According to DFT-PBEsol, intermetallic CoFe (space group Cmmm, orthorhombic) has a net magnetic moment per formula unit of 4.31 μB.

According to DFT-r2SCAN, IK3O (space group Pm-3m, cubic) has a magnetic moment per formula unit of 0.00 μB.

At the DFT-r2SCAN level, Ti6IrGe (titanium iridium germanide) (space group Pm-3, cubic) (remark: the magnetic order is undecided) shows a total spin moment per formula unit of 0.78 μB.

At the DFT-r2SCAN level, Ir2NiSi (space group I4/mcm) shows a magnetic moment of 0.5 μB/formula unit.

According to DFT-r2SCAN, Ag2CdGeS4 (space group I-4) has a magnetic moment per formula unit of 0.00 μB.

According to r2SCAN+U, BaFe2O8P2 (space group P21/c, monoclinic) has a net magnetic moment per formula unit of 0.00 μB.

At the DFT-r2SCAN level, CoGe (cobalt germanide) (space group Pnma, orthorhombic) shows a net magnetic moment of 0.00 μB per formula unit.

At the DFT-HSE06 level, TmCd3 (space group Pm-3m) (remark: another spin order may be lower) shows a net magnetic moment of 1.12 μB/formula unit.

At the HSE06+D3 level, cubic F3MnRb (remark: in its own antiferromagnetic order) shows a net magnetic moment of 0.00 μB per formula unit.

At the B3LYP level, AgCu7N16P8 (space group I-4, tetragonal) shows a magnetic moment of 0.00 μB per formula unit.

At the PBE+U level, CuCoMn3O6 (copper cobalt manganese oxide) (space group R-3c, rhombohedral) (remark: another spin order may be lower) shows a magnetic moment of 13.00 μB per formula unit.

At the r2SCAN+rVV10 level, MgSn2Sb2 (space group P63/mmc) shows a total spin moment per formula unit of 0.00 μB.

At the DFT-r2SCAN level, MgMo6Se8 (space group P-1) shows a total magnetic moment of 0.00 μB/formula unit.

At the r2SCAN+rVV10 level, luzonite-type Ga3InP4 (space group P-43m, cubic) shows a total spin moment of 0.00 μB/formula unit.

According to HISS, CoRu2PtNi3 (space group Imm2) (remark: another spin order may be lower) has a total magnetic moment per formula unit of 9.09 μB.

At the DFT (LDA) level, Br2CoCrS2 (space group Pmm2, orthorhombic) (remark: another spin order may be lower) shows a magnetic moment of 2.93 μB per formula unit.

At the r2SCAN+U level, MnVO4 (manganese vanadium oxide) (space group Imma, orthorhombic) shows a magnetic moment of 0.00 μB per formula unit.

At the DFT-r2SCAN level, Sc4Ru7As6 (space group Im-3m) (remark: the magnetic order is undecided) shows a net magnetic moment of 0.61 μB per formula unit.

According to DFT-r2SCAN, Ca3Tl5Sb (calcium thallium antimonide) (space group P63/mcm, hexagonal) has a magnetic moment per formula unit of 0.00 μB.

At the DFT-PBEsol level, AcNO2Zr (space group Pnma, orthorhombic) shows a total magnetic moment per formula unit of 0.00 μB.

At the WC level, MnAl4 (space group I4/m) (remark: other calculations of this phase find no net moment) shows a net moment of 1.30 μB/formula unit.

At the DFT-r2SCAN level, intermetallic Ta2TcRu (space group Fm-3m, cubic) shows a magnetic moment of 0.00 μB per formula unit.

At the vdW-DF-cx+U+SOC level, Zn3NiO4 (space group Cmmm) (remark: not the ground state) shows a magnetic moment per formula unit of 2.00 μB.

At the RPBE level, Heusler Co2FeGe shows a magnetic moment of 5.72 μB per formula unit.

At the DFT-r2SCAN level, NiMn5N5 (nickel manganese nitride) (space group C2/m, monoclinic) shows a magnetic moment of 3.09 μB/formula unit.

According to r2SCAN+U+rVV10, FeTiCl4 (iron titanium chloride) (space group C2/m, monoclinic) has a magnetic moment per formula unit of 0.00 μB.

According to r2SCAN+rVV10, Br2CsO2Ta (space group P-62m, hexagonal) has a total magnetic moment per formula unit of 0.00 μB.

According to revTPSS, Cr3B4 (chromium boride) (space group Immm, orthorhombic) has a net magnetic moment of 0.00 μB/formula unit.

At the DFT-r2SCAN level, Cd2TiO4 (cadmium titanium oxide) (space group Pbam, orthorhombic) shows a net magnetic moment per formula unit of 0.00 μB.

At the DFT-HSE06 level, Ba2SrIr2O9 (barium strontium iridium oxide) (space group Cm, monoclinic) (remark: the magnetic order is undecided) shows a magnetic moment per formula unit of 0.00 μB.

According to EV93, AmI2 (americium iodide) (space group P21/c, monoclinic) has a net magnetic moment of 7.00 μB per formula unit.

At the DFT-r2SCAN level, Sc2Hf5N7 (scandium hafnium nitride) (space group I4/mmm, tetragonal) shows a magnetic moment per formula unit of 0.00 μB.